First-principles data

tetragonal Tl₂V₅O₁₃ in I4mm by HSE -> sizes of the largest moments within atomic spheres (V) 0.64 μB
CaIr2B2 in Fddd by r2SCAN with spin–orbit coupling (remark: The undoped crystal's own electrons and holes change the coefficient by 10 μV/K or more up to 10²¹ per cm³ at 300 K, up to 10²¹ at 600 K and up to 10²¹ at 900 K, and the second set's often at heavier doping and lower temperature too. Those values hang on the overlap, and on giving electrons and holes the same relaxation time. r2SCAN can close a real gap. HSE06 gives these bands no gap) -> undoped Seebeck coefficient with scattering by density of states (300 K) 2 μV/K, undoped Seebeck coefficient with scattering by density of states (600 K) 7 μV/K, undoped Seebeck coefficient with scattering by density of states (900 K) 13 μV/K
glassy Hf₀.₆₈Nb₀.₁₇Si₀.₁₅O₂.₀₈₅ by r2SCAN+rVV10 (remark: a learned potential made the glass; this method failed its lab check; its conductivities tend to be low) -> Allen-Feldman thermal conductivity (100 K) 0.364 W/(m K), Allen-Feldman thermal conductivity (150 K) 0.499 W/(m K), Allen-Feldman thermal conductivity (200 K) 0.602 W/(m K), Allen-Feldman thermal conductivity (250 K) 0.680 W/(m K), Allen-Feldman thermal conductivity (400 K) 0.812 W/(m K), Allen-Feldman thermal conductivity (500 K) 0.854 W/(m K)
NbRu3Al2 in Cmmm by GGA-PBEsol -> phonon-limited resistivity at 300 K 9.4 μΩ cm
monoclinic MgPt₂Au₈ in C2/m by r²SCAN -> plasma frequency 5.85 eV, rms Fermi velocity 7.99 ×10⁵ m/s, resistivity times mean free path 12.2 ×10⁻¹⁶ Ω m², lowest plasma frequency 5.71 eV, highest plasma frequency 5.98 eV, resistivity times mean free path along best axis 11.9 ×10⁻¹⁶ Ω m²
rhombohedral TlTmS₂ in R-3m by r2SCAN+rVV10 -> mean phonon frequency (Tl) 44 cm-1, mean phonon frequency (Tm) 106 cm-1, mean phonon frequency (S) 223 cm-1
hexagonal Mn₄InC₂As in P-6m2 by r²SCAN -> electrons per atom (filled shells, C 2p) 3.4, band centre from the Fermi level (filled shells, C 2p) -5.01 eV, electrons per atom (filled shells, As 4s) 1.7, band centre from the Fermi level (filled shells, As 4s) -12.18 eV, electrons per atom (filled shells, As 4p) 3.7, band centre from the Fermi level (filled shells, As 4p) -4.63 eV
orthorhombic Na₂PuF₆ in Immm by r²SCAN -> energy above hull 7 meV/atom, cohesive energy 4.73 eV/atom, density 5.50 g/cm³, formation energy with spin-orbit coupling -3.555 eV/atom
CsKZrS3 in C2/c, S vacancy, site 4e at 0 0.79 0.25 by HSE (remark: further charges may be stable) -> transition level above valence band (+2/+1) 1.84 eV, transition level below conduction band (+2/+1) 1.16 eV, transition level above valence band (+1/0) 2.48 eV, transition level below conduction band (+1/0) 0.52 eV
monoclinic Nb₂(PO₄)₃ in C2/c by r²SCAN -> shear modulus 34.4 GPa, Young's modulus 90.8 GPa, Poisson ratio 0.32, density 3.18 g/cm³, hydrostatic bulk modulus 67.8 GPa, universal anisotropy index 2.6
tetragonal CaZrIr₂ in P4/mmm, under biaxial strain of -3% in the (001) plane by GGA-PBEsol -> lowest optical phonon at the zone centre (negative if imaginary) 88.22 cm⁻¹
tetragonal Cs₃Ge₂Cl₇ in I4/mmm by r2SCAN+rVV10 shifted to the HSE06 gap -> refractive index at long wavelengths 2.11, electronic permittivity 4.47, refractive index at 589 nm 2.29, birefringence at long wavelengths 0.192, birefringence at 589 nm 0.292, onset of direct absorption at 1 per μm 1.82 eV